r2SCAN predicts that Ba3SrIn4 in P4/mmm, No. 123 has a total magnetic moment per atom of 0.00 μ_B/atom. HSE06 gives Y2TiS5 in Pnma a theoretical direct gap E_g^dir of 1.70 eV and a theoretical E_gap with SO coupling of 1.69 eV. r2SCAN gives Y2Au3Zn4Al in P-4m2, No. 115 a number of 3p electrons per aluminum atom in filled states of 2.9 and a mean energy of the filled aluminum 3p states measured from the Fermi level of -3.24 eV. r2SCAN predicts that Zn3Ga2Cr12Se24 in I-4m2 has a DOS effective mass m_d* of the conduction band of 0.14 m₀, a N_c at 300 K of 1.3e+18 cm^-3, an energy of the next same-spin conduction band above the lowest conduction band of 0.75 eV, a spin splitting between the conduction band edges of 0.43 eV, an effective mass of holes of 6.0 m₀ and a m_dh* of 5.3 m₀. r2SCAN+rVV10 predicts that C2/c Ta2O5(100) on Pnma GdAlO3(001) has an ideal work of separation of 1.31 J/m2, a minimum interfacial distance of 1.99 Å and a potential step due to the interface dipole of 0.91 eV. r2SCAN + SOC predicts that electrons in Ba3P6O6N8 in P-3 has a thermoelectric power at 300 K and a carrier density of 1e+18 cm⁻³ of -616 μV K⁻¹, a thermoelectric power at 300 K and a carrier density of 1e+19 cm⁻³ of -419 μV K⁻¹, a thermoelectric power at 300 K and a carrier density of 1e+20 cm⁻³ of -235 μV K⁻¹ and a thermoelectric power at 300 K and a carrier density of 1e+21 cm⁻³ of -85 μV K⁻¹. r2SCAN predicts that TlGeClF6 in P1, No. 1 has a theoretical lowest direct bandgap including spin-orbit interaction of 1.88 eV. r2SCAN + SOC predicts that n-type carriers in AgAl(SO4)2 in C2/m, No. 12 has a thermoelectric power at 600 K and a carrier density of 1e+18 cm⁻³ of -522 μV K⁻¹, a thermoelectric power at 600 K and a carrier density of 1e+19 cm⁻³ of -326 μV K⁻¹, a thermoelectric power at 600 K and a carrier density of 1e+20 cm⁻³ of -146 μV K⁻¹ and a thermoelectric power at 600 K and a carrier density of 1e+21 cm⁻³ of -37 μV K⁻¹. HSE06 gives NbV2Pd3 in P4/mmm, No. 123 a DOS within ~0.2 eV of E_F of 0.690 states/eV per atom. r2SCAN + SOC gives n-type carriers in La2AuAs2O in C2/m, No. 12 (remark: The undoped crystal's own electrons and holes change the coefficient by 10 μV/K or more up to 10¹⁹ per cm³ at 300 K, up to 10²⁰ at 600 K and up to 10²⁰ at 900 K, and the second set's often at heavier doping and lower temperature too. Those values hang on the gap, and on giving electrons and holes the same relaxation time. r2SCAN usually makes a gap too narrow. HSE06 gives these bands a gap of 0.27 eV) a maximum S²σ/τ at 300 K of 12 ×10¹⁰ W/(m K² s), a maximum S²σ/τ at 600 K of 27 ×10¹⁰ W/(m K² s) and a maximum S²σ/τ at 900 K of 33 ×10¹⁰ W/(m K² s). LDA gives Ni2AlGe in P4/mmm, No. 123 a V/N of 11.6 Å³/atom. r2SCAN gives Y3Rh7Zn2 in R-3m, No. 166 a Drude plasma energy ħΩ_p of 2.30 eV, an rms band velocity at the Fermi level of 2.28 ×10⁵ m/s, a ρλ of 23.9 ×10⁻¹⁶ Ω m², a smallest intraband plasma frequency of 1.98 eV, a largest principal value of ω_p of 2.44 eV and a ρλ product along the best axis of 20.9 ×10⁻¹⁶ Ω m². r2SCAN and r2SCAN+rVV10 predicts that Y2Ag2Te3Se in Cm, No. 8 has a refractive index with the optical electric field at polar angle 2° from the z-axis and azimuthal angle 180° from the x-axis of 2.987, a refractive index with the optical electric field at polar angle 88° from the z-axis and azimuthal angle 0° from the x-axis of 3.093 and a refractive index for light polarized along the b axis of 3.122. r2SCAN predicts that Zn2Sn2P3Sb in C2 has a lattice parameter a of 13.00 Å, a b-axis length of 5.811 Å, a length of lattice vector c of 5.822 Å and a conventional unit-cell parameter β of 116.6 deg. r2SCAN gives HfZrTa2Sn2 in I4mm, No. 107 an elastic tensor component C11 of 161 GPa, an elastic tensor component C12 of 147 GPa, an elastic tensor component C13 of 97.4 GPa, an elastic tensor component C33 of 261 GPa, an elastic tensor component C44 of 43.8 GPa and an elastic tensor component C66 of 142 GPa. r2SCAN predicts that TlIn3Br4 in Cmmm has a minimum optical phonon frequency ω_min at the Γ point (imaginary modes negative) of -39.96 cm⁻¹, an average ε_∞ of 5.464 and an isotropically averaged refractive index n(λ → ∞) of 2.338. r2SCAN gives Ba2Mg4AgSn3 in P-4m2, No. 115 a theoretical bandgap energy of 0.00 eV. r2SCAN gives Cs2Hg(CO3)2 in C2/m, No. 12 a DOS effective mass m_d* of the conduction band of 1.6 m₀, a N_c at 300 K of 5e+19 cm^-3, an energy separation to the next conduction band of 2.64 eV, an effective mass of holes of 1.7 m₀, a m_dh* of 6.7 m₀ and a hole effective density of states (Nv) at 300 K of 4.3e+20 cm^-3. PET-MAD-S 1.6 (machine-learned potential) gives YGeS in P4/nmm an elastic tensor component C44 of 45.16 GPa, a polycrystalline Poisson's ratio ν (Hill average) of 0.231, a longitudinal wave speed c_L in a polycrystal of 5.585 km s⁻¹, a S-wave velocity of the polycrystalline material of 3.304 km s⁻¹ and a θ_D^el of 395.5 K. r2SCAN+U predicts that monoclinic iron(III) niobate in P2/c, No. 13 has an electron m* at 4° relative to the c axis of 10 m₀, a m_e*[010] of 14 m₀ and a m_e* (4° from a*) of 29 m₀. r2SCAN predicts that BeZnGe2As4 in I-42m, No. 121 (calculated at 300 K) has a 50% quantile of the κ_L-weighted phonon frequency distribution for a 100 nm grain size of 80 cm⁻¹ and a 90% quantile of the κ_L-weighted phonon frequency distribution for a 100 nm grain size of 172 cm⁻¹. r2SCAN+rVV10 gives La5As4N in I4, No. 79 a first-neighbor distance r(La–N) of 2.33 Å and a first-neighbor distance r(La–As) of 3.00 Å. r2SCAN predicts that HfPd2 in I4/mmm has a Fermi-level DOS including spin-orbit effects of 0.59 per eV per atom. HSE06 gives Ca23BiGe4O32 in Amm2 a V/N of 14.0 Å³/atom.